Computed values

crystal & symmetry & method & largest lasting moment of a d shell in the paramagnet [μB] & largest instantaneous moment of a d shell [μB] & mass enhancement of the quasiparticles \\
\hline
Mo$_5$Ta$_2$Nb & I4/mmm & PBEsol+DMFT & 0.081 & 1.760 & 1.078 \\
Fe$_4$TiMg & F$\bar{4}$3m & PBEsol+DMFT & 1.193 & 2.103 & 2.786 \\